First-principles data

Task: estimate the r2SCAN with HSE06 band edges result for Ta3N5 [Cmcm].
Answer: p-type pinning level above the valence band edge 1.38 eV and n-type doping limit (E_CBM − EF) -0.60 eV

Task: estimate the r2SCAN with HSE06 band edges result for MgSn2O3 [Pnma].
Answer: p-type pinning level above the valence band edge -0.10 eV and n-type doping limit (E_CBM − EF) 0.41 eV

Task: estimate the r2SCAN+rVV10 with HSE06 band edges result for tetragonal MgCdSn₂As₄ [I4̄].
Answer: p-type pinning level above the valence band edge 0.23 eV and n-type doping limit (E_CBM − EF) -0.46 eV

Task: estimate the r2SCAN with HSE06 band edges result for tetragonal BeAl₂SiN₄ [I4̄2m].
Answer: p-type pinning level above the valence band edge 2.48 eV and n-type doping limit (E_CBM − EF) 0.21 eV